DFT-r2SCAN run on CaSi2H4I2 in C2/m, monoclinic finished: m*_DOS,e = 0.71 m_0, smallest principal value of the conduction-band effective mass tensor = 0.15 m_0, largest principal value of the conduction-band effective mass tensor = 2.79 m_0, vertical energy gap from the conduction band edge to the next band up = 0.64 eV, hole DOS mass = 1.39 m_0, smallest principal effective mass of holes = 0.19 m_0
r2SCAN, of the electrons alone, at long wavelengths run on Na3TaO4 in I-43m finished: n = 1.747, n_max − n_min = 0.000
DFT-PBE run on ordered Cd0.5Zn0.5S in R3m, rhombohedral finished: calculated lowest direct band-gap energy E_dir = 1.412 eV
DFT-r2SCAN run on Bi2Pb4PN in Amm2, orthorhombic finished: electronic density of states near the Fermi level (within about 0.2 eV) = 0.470 states/eV per atom
anisotropic Eliashberg theory in PBEsol run on HgAuAc in P-6m2, hexagonal finished: anisotropic Eliashberg Tc = 0.3 K
DFT (LDA) run on CdI2-type magnesium dichloride, isolated sheet, 4 layers finished: cleaving energy = 0.2 J/m^2
VASP (PBEsol) run on 10^17.62 cm⁻³ P-doped ZnTe from growth at 1000 °C and anion share 0.31 finished: base-10 logarithm of the hole concentration per cm³ = 18.63, acceptor energy level = 0.0447 eV, log₁₀ of the solute saturation concentration in cm⁻³ = 20.28, dopant supersaturation = -1.07 eV
DFT-HSE06 run on GaCuK2P2 in Pmma, orthorhombic finished: calculated electronic band gap = 0.2 eV
optB86b-vdW run on ordered Sn0.5Ge0.5F2 in P2/c, monoclinic finished: energy relative to competing phases = 19 meV per atom
GLLB-SC run on Zn4ZrSnSiGeN8 in P1 finished: harmonic mean of the directional hole effective masses = 0.669 m_0
DFT-r2SCAN run on Zr3Si2 in P4/mbm, tetragonal finished: bandwidth of hyperbolic dispersion = 0.00 eV, CIELAB chroma C*ab = 5, CIELAB lightness = 75, CIELAB red–green component = 0.00, CIELAB b* = 5, smallest principal plasma frequency ħω_p = 3.40 eV
DFT-PBEsol run on platinum(IV) oxide in P42/mnm, tetragonal, on the lattice of SnO2 finished: electronic density of states near the Fermi level (within about 0.2 eV) = 0.694 states/eV per atom
DFT-r2SCAN run on delafossite copper(I) aluminate in R-3m, rhombohedral (remark: no self-trapped carrier was found) finished: self-trapping energy EST of a hole = 0.00 eV
MACE-MPA-0 (machine-learned potential) run on Co5Re3 in Pmm2, orthorhombic finished: compression modulus = 258 GPa
DFT-PBEsol run on sodium indate in R-3m, rhombohedral finished: G_VRH = 58.17 GPa, Young's modulus E in the Hill approximation = 145.8 GPa, elastic constant C11 = 221.2 GPa, elastic constant C12 = 74.92 GPa, elastic constant C13 = 44.76 GPa
r2SCAN+U run on CsNiGaF6 in Imma finished: magnetic moment = 0.0 μB per atom